{"compound": "NiPtO4", "space_group": "Cmmm", "system": "calculated at 300 K", "method": "r²SCAN+U", "median velocity of phonons carrying heat along the best-conducting direction [km/s]": 3.1, "median lifetime of phonons carrying heat along the best-conducting direction [ps]": 22}
{"compound": "UNCl", "space_group": "P4/nmm", "system": "at 600 K", "method": "DFT-r2SCAN", "median velocity of phonons carrying heat along the best-conducting direction [km/s]": 2.3, "median lifetime of phonons carrying heat along the best-conducting direction [ps]": 2.1}
{"compound": "chromium antimony trisulfide (CrSbS3)", "space_group": "Pnma", "system": "calculated at 600 K", "method": "r²SCAN+rVV10", "median velocity of phonons carrying heat along the best-conducting direction [km/s]": 2.0, "median lifetime of phonons carrying heat along the best-conducting direction [ps]": 3.1}
{"compound": "FeIn2PuO8", "space_group": "Cmmm", "system": "at 300 K", "method": "r²SCAN+U", "median velocity of phonons carrying heat along the best-conducting direction [km/s]": 3.1, "median lifetime of phonons carrying heat along the best-conducting direction [ps]": 13}
{"compound": "Sr2FeCrAsO3", "space_group": "P4/nmm", "system": "calculated at 300 K", "method": "DFT-r2SCAN", "median velocity of phonons carrying heat along the worst-conducting direction [km/s]": 2.2, "median lifetime of the phonons responsible for heat conduction along the hardest heat-flow direction [ps]": 33}
{"compound": "rucklidgeite (PbBi2Te4)", "space_group": "R-3m", "system": "calculated at 300 K", "method": "r²SCAN+rVV10", "median velocity of phonons carrying heat along the worst-conducting direction [km/s]": 0.78, "median lifetime of the phonons responsible for heat conduction along the hardest heat-flow direction [ps]": 32}
{"compound": "petedunnite (CaZnSi2O6)", "system": "calculated at 300 K", "method": "DFT-r2SCAN", "median velocity of phonons carrying heat along the best-conducting direction [km/s]": 2.8, "median lifetime of phonons carrying heat along the best-conducting direction [ps]": 2.2}
{"compound": "NiP2O6", "space_group": "C2/c", "system": "at 600 K", "method": "r²SCAN+U", "median velocity of phonons carrying heat along the worst-conducting direction [km/s]": 2.3, "median lifetime of the phonons responsible for heat conduction along the hardest heat-flow direction [ps]": 5.4}
{"compound": "Ba2Zn2Ga2Cr7Sn2O22", "space_group": "P-3m1", "system": "calculated at 600 K", "method": "r²SCAN+U", "median velocity of phonons carrying heat along the worst-conducting direction [km/s]": 2.2, "median lifetime of the phonons responsible for heat conduction along the hardest heat-flow direction [ps]": 13}
{"compound": "Ba2ZnHfS5", "space_group": "Cmc2_1", "system": "calculated at 600 K", "method": "r²SCAN+rVV10", "median velocity of phonons carrying heat along the best-conducting direction [km/s]": 1.6, "median lifetime of phonons carrying heat along the best-conducting direction [ps]": 4.2}
{"compound": "La3ONSe2", "space_group": "C2/m", "system": "calculated at 300 K", "method": "DFT-r2SCAN", "median velocity of phonons carrying heat along the best-conducting direction [km/s]": 1.6, "median lifetime of phonons carrying heat along the best-conducting direction [ps]": 7.7}
{"compound": "platinum disulfide (PtS2)", "space_group": "P6_3mc", "system": "calculated at 600 K", "method": "r²SCAN+rVV10", "median velocity of phonons carrying heat along the best-conducting direction [km/s]": 2.5, "median lifetime of phonons carrying heat along the best-conducting direction [ps]": 28}